{"formula": "cotunnite-type SrH₂", "sg": "No. 62", "xc": "r2SCAN", "energy above the ground-state hull [meV per atom]": 0.0, "cohesive energy of the solid [eV/atom]": 2.82, "density [g/cm³]": 3.34, "experiment": "cohesive energy = 2.69 eV per atom, density = 3.27 g/cm³ (distorted PbCl2 type)"}
{"formula": "magnesium indium fluoride (MgIn₂F₄)", "sg": "No. 139", "xc": "r2SCAN", "energy above the ground-state hull [meV per atom]": 115, "cohesive energy of the solid [eV/atom]": 4.03, "density [g/cm³]": 4.74}
{"formula": "SrScO(AsO₄)", "sg": "No. 15", "xc": "r2SCAN", "energy above the ground-state hull [meV per atom]": 30, "cohesive energy of the solid [eV/atom]": 5.62, "density [g/cm³]": 4.34}
{"formula": "CaYb₂SbBr₃", "sg": "No. 123", "xc": "r2SCAN+rVV10", "energy above the ground-state hull [meV per atom]": 31, "cohesive energy of the solid [eV/atom]": 3.85, "density [g/cm³]": 5.70, "formation energy per atom including spin-orbit coupling [eV/atom]": -1.830}